First-principles data

At the r2SCAN level, LaIrSi3 (I4mm) shows a volume of the unit cell of 181.4 Å³ and a number of formula units Z of 2.
At the PET-MAD-S 1.6 (machine-learned potential) level, CoNiSi4 (R-3m) shows a conventional cell volume (hexagonal axes) of 455.2 Å³ and a number of atoms in the cell of 36.